KNi2In9 [P6/mmm]; r²SCAN; plasma frequency: 3.87 eV; rms Fermi velocity: 6.82 ×10⁵ m/s; resistivity times mean free path: 23.9 ×10⁻¹⁶ Ω m²; lowest plasma frequency: 3.44 eV; highest plasma frequency: 4.63 eV; resistivity times mean free path along best axis: 17.4 ×10⁻¹⁶ Ω m²
Ir₄SiP [P4/mmm]; r²SCAN; plasma frequency: 8.25 eV; rms Fermi velocity: 7.85 ×10⁵ m/s; resistivity times mean free path: 6.79 ×10⁻¹⁶ Ω m²; lowest plasma frequency: 8.14 eV; highest plasma frequency: 8.30 eV; resistivity times mean free path along best axis: 6.71 ×10⁻¹⁶ Ω m²
Ga2SnBi2 [I4/mmm]; r²SCAN+rVV10; plasma frequency: 7.65 eV; rms Fermi velocity: 11.6 ×10⁵ m/s; resistivity times mean free path: 10.2 ×10⁻¹⁶ Ω m²; lowest plasma frequency: 7.07 eV; highest plasma frequency: 7.92 eV; resistivity times mean free path along best axis: 9.48 ×10⁻¹⁶ Ω m²
IrPt₃S₈ [R-3m]; r²SCAN+rVV10; plasma frequency: 1.85 eV; rms Fermi velocity: 2.39 ×10⁵ m/s; resistivity times mean free path: 37.5 ×10⁻¹⁶ Ω m²; lowest plasma frequency: 1.46 eV; highest plasma frequency: 2.02 eV; resistivity times mean free path along best axis: 32.5 ×10⁻¹⁶ Ω m²